First-principles data

We ran rVV10 on B$_{2}$ClBr$_{5}$ (Pm) (pressurized to 8 GPa) and found that its lowest zone-center optical phonon frequency (negative if imaginary) is 64.91 cm-1.
When Ge on As's site in stibioclaudetite (SbAsO3) (P21/c) is calculated with r²SCAN+rVV10 with HSE06 band edges (remark: further charges may be stable), the full width at half maximum of the emission band at 300 K for electron capture at charge 0 is 0.60 eV.
We ran r2SCAN meta-GGA on Sc$_{3}$MgNi$_{4}$ (R$\bar{3}$m) and found that its unscreened plasma energy of the conduction electrons is 5.58 eV, its minimum unscreened plasma energy over polarizations is 5.51 eV, its lowest bulk plasmon energy is 13.36 eV, its −ε$_{1}$/ε$_{2}$ at 633 nm is 0.37, its solar energy absorption of an opaque layer is 38 % and its daylight transmission at 10 nm thickness is 46 %.
When Sc$_{3}$AsN (Cmcm) is calculated with r2SCAN meta-GGA, the electron count per formula unit in the interstitial region is 0.25.